DFT results

* monoclinic W2Co3Ir3 (space group Pm, No. 6): r2SCAN resistivity times mean free path along worst axis 33.2 ×10⁻¹⁶ Ω m²
* Ca4Ga3Si (space group Pmm2): r2SCAN resistivity times mean free path along worst axis 45.3 ×10⁻¹⁶ Ω m²